First-principles data

## NbSr$_5$N$_5$ (space group #57)
r²SCAN results
position of the strongest infrared absorption band: 568 1/cm
IR intensity of the most intense mode: 1871 km/mol
IR intensity summed over all modes: 10675 km/mol
frequency of the highest polar LO mode: 775 1/cm

## orthorhombic CZSiS
r²SCAN results
position of the strongest infrared absorption band: 491 1/cm
IR intensity of the most intense mode: 532 km/mol
IR intensity summed over all modes: 2142 km/mol
frequency of the highest polar LO mode: 540 1/cm

## V$_2$BiYO$_8$ (space group #119)
r²SCAN results
position of the strongest infrared absorption band: 761 1/cm
IR intensity of the most intense mode: 6238 km/mol
IR intensity summed over all modes: 14143 km/mol
frequency of the highest polar LO mode: 947 1/cm

## GaGeSe (space group #166)
r2SCAN+rVV10 and r2SCAN results
position of the strongest infrared absorption band: 199 1/cm
IR intensity of the most intense mode: 316 km/mol
IR intensity summed over all modes: 352 km/mol
frequency of the highest polar LO mode: 286 1/cm

## PbBaNa$_2$O$_4$ (space group #121)
r²SCAN results
position of the strongest infrared absorption band: 518 1/cm
IR intensity of the most intense mode: 1009 km/mol
IR intensity summed over all modes: 3703 km/mol
frequency of the highest polar LO mode: 588 1/cm

## SrLaPSe (space group R3m)
r2SCAN+rVV10 and r2SCAN results
position of the strongest infrared absorption band: 208 1/cm
IR intensity of the most intense mode: 1159 km/mol
IR intensity summed over all modes: 2046 km/mol
frequency of the highest polar LO mode: 289 1/cm

## Sr4HfZr3O12 (space group P-1)
r²SCAN results
position of the strongest infrared absorption band: 505 1/cm
IR intensity of the most intense mode: 2482 km/mol
IR intensity summed over all modes: 24704 km/mol
frequency of the highest polar LO mode: 708 1/cm

## BaK$_4$Br$_6$ (space group #63)
r2SCAN+rVV10 and r2SCAN results
position of the strongest infrared absorption band: 128 1/cm
IR intensity of the most intense mode: 139 km/mol
IR intensity summed over all modes: 808 km/mol
frequency of the highest polar LO mode: 174 1/cm